r2SCAN+rVV10 predicts that BaAlSbSe4 in P21/m has an elastic stiffness C46 of -3.6 GPa.

DFT-r2SCAN gives YScNi2 in P4/mmm an elastic stiffness C11 of 163 GPa, an elastic stiffness C12 of 67.5 GPa, an elastic stiffness C13 of 69.5 GPa, an elastic stiffness C33 of 172 GPa, an elastic stiffness C44 of 36.2 GPa and an elastic stiffness C66 of 42.0 GPa.

DFT-r2SCAN predicts that Y2IrO6 in P42/mnm has an elastic stiffness C11 of 203 GPa, an elastic stiffness C12 of 155 GPa, an elastic stiffness C13 of 123 GPa, an elastic stiffness C33 of 337 GPa, an elastic stiffness C44 of 51.5 GPa and an elastic stiffness C66 of 143 GPa.

DFT-r2SCAN predicts that RhIrP6 in C2/m has an elastic stiffness C11 of 326 GPa, an elastic stiffness C12 of 91.0 GPa, an elastic stiffness C13 of 95.4 GPa, an elastic stiffness C22 of 333 GPa, an elastic stiffness C23 of 93.2 GPa and an elastic stiffness C33 of 333 GPa.

DFT-r2SCAN gives SrHf2N3 in Immm an elastic stiffness C11 of 222 GPa, an elastic stiffness C12 of 87.4 GPa, an elastic stiffness C13 of 94.5 GPa, an elastic stiffness C22 of 372 GPa, an elastic stiffness C23 of 123 GPa and an elastic stiffness C33 of 304 GPa.

DFT-r2SCAN gives Sr3In3Al2 in Cmcm an elastic stiffness C44 of 26.2 GPa, an elastic stiffness C55 of 36.5 GPa and an elastic stiffness C66 of 28.4 GPa.

DFT-r2SCAN gives TiAlB4 in Immm an elastic stiffness C44 of 143 GPa, an elastic stiffness C55 of 156 GPa and an elastic stiffness C66 of 240 GPa.

DFT-r2SCAN gives CsMgScF6 in Imma an elastic stiffness C11 of 101 GPa, an elastic stiffness C12 of 26.9 GPa, an elastic stiffness C13 of 33.8 GPa, an elastic stiffness C22 of 96.0 GPa, an elastic stiffness C23 of 25.5 GPa and an elastic stiffness C33 of 85.2 GPa.

r2SCAN+U gives La5Mo2O12 in P1 an elastic stiffness C11 of 180 GPa, an elastic stiffness C12 of 92.7 GPa, an elastic stiffness C13 of 105 GPa, an elastic stiffness C22 of 234 GPa, an elastic stiffness C23 of 108 GPa and an elastic stiffness C33 of 204 GPa.

DFT-r2SCAN gives Cu3Mo2O9 in P-1 an elastic stiffness C11 of 106 GPa, an elastic stiffness C12 of 44.6 GPa, an elastic stiffness C13 of 44.7 GPa, an elastic stiffness C22 of 51.9 GPa, an elastic stiffness C23 of 32.6 GPa and an elastic stiffness C33 of 135 GPa.

r2SCAN+rVV10 gives C4H8AsOPS2 in P-1 an elastic stiffness C45 of -1.9 GPa, an elastic stiffness C46 of 2.6 GPa and an elastic stiffness C56 of 3.0 GPa.

DFT-r2SCAN predicts that Ba5Ga2Sb in I4/mcm has an elastic stiffness C11 of 42.2 GPa, an elastic stiffness C12 of 16.2 GPa, an elastic stiffness C13 of 16.9 GPa, an elastic stiffness C33 of 29.1 GPa, an elastic stiffness C44 of 16.6 GPa and an elastic stiffness C66 of 17.7 GPa.

DFT-r2SCAN predicts that Sc3Co2Pt in P4/mmm has an elastic stiffness C11 of 199 GPa, an elastic stiffness C12 of 76.2 GPa, an elastic stiffness C13 of 73.3 GPa, an elastic stiffness C33 of 205 GPa, an elastic stiffness C44 of 64.2 GPa and an elastic stiffness C66 of 70.3 GPa.

DFT-r2SCAN gives Ca4Bi6O13 in Amm2 an elastic stiffness C11 of 137 GPa, an elastic stiffness C12 of 35.8 GPa, an elastic stiffness C13 of 50.7 GPa, an elastic stiffness C22 of 88.3 GPa, an elastic stiffness C23 of 33.0 GPa and an elastic stiffness C33 of 131 GPa.

DFT-r2SCAN predicts that Ca2Hf3S8 in C2/m has an elastic stiffness C44 of 33.0 GPa, an elastic stiffness C55 of 26.6 GPa, an elastic stiffness C66 of 12.0 GPa, an elastic stiffness C15 of 3.3 GPa, an elastic stiffness C25 of 2.5 GPa and an elastic stiffness C35 of -8.7 GPa.

DFT-r2SCAN gives Sc2HfNi3 in Cmmm an elastic stiffness C11 of 196 GPa, an elastic stiffness C12 of 105 GPa, an elastic stiffness C13 of 95.2 GPa, an elastic stiffness C22 of 157 GPa, an elastic stiffness C23 of 85.6 GPa and an elastic stiffness C33 of 200 GPa.

DFT-r2SCAN predicts that LiEuIrH6 in F-43m has an elastic stiffness C11 of 78.2 GPa, an elastic stiffness C12 of 25.1 GPa and an elastic stiffness C44 of 4.4 GPa.

DFT-r2SCAN predicts that Ag5(PO4)Te in P4/nmm has an elastic stiffness C11 of 80.1 GPa, an elastic stiffness C12 of 61.8 GPa, an elastic stiffness C13 of 57.8 GPa, an elastic stiffness C33 of 84.6 GPa, an elastic stiffness C44 of 27.6 GPa and an elastic stiffness C66 of 29.1 GPa.

DFT-r2SCAN predicts that ScNiAs2 in P4/nmm has an elastic stiffness C11 of 174 GPa, an elastic stiffness C12 of 65.3 GPa, an elastic stiffness C13 of 78.8 GPa, an elastic stiffness C33 of 153 GPa, an elastic stiffness C44 of 55.3 GPa and an elastic stiffness C66 of 49.7 GPa.

DFT-r2SCAN predicts that La2Zn5Sn in Cmcm has an elastic stiffness C44 of 33.5 GPa, an elastic stiffness C55 of 53.9 GPa and an elastic stiffness C66 of 35.6 GPa.

DFT-r2SCAN predicts that Ca2Rh2O7 in Fd-3m has an elastic stiffness C11 of 249 GPa, an elastic stiffness C12 of 119 GPa and an elastic stiffness C44 of 91.9 GPa.

DFT-r2SCAN gives Nd3Si2O8Cl in C2/c an elastic stiffness C44 of 58.6 GPa, an elastic stiffness C55 of 55.0 GPa, an elastic stiffness C66 of 51.3 GPa, an elastic stiffness C15 of -22.1 GPa, an elastic stiffness C25 of -7.5 GPa and an elastic stiffness C35 of -8.5 GPa.

DFT-r2SCAN gives Ca2MgAl2Si3O12 in P-1 an elastic stiffness C44 of 80.9 GPa, an elastic stiffness C55 of 74.9 GPa, an elastic stiffness C66 of 71.4 GPa, an elastic stiffness C14 of -6.0 GPa, an elastic stiffness C15 of -23.0 GPa and an elastic stiffness C16 of 1.7 GPa.

DFT-r2SCAN predicts that Nb3Mo3Al2 in R32 has an elastic stiffness C11 of 316 GPa, an elastic stiffness C12 of 130 GPa, an elastic stiffness C13 of 147 GPa, an elastic stiffness C33 of 310 GPa, an elastic stiffness C44 of 105 GPa and an elastic stiffness C14 of 24.8 GPa.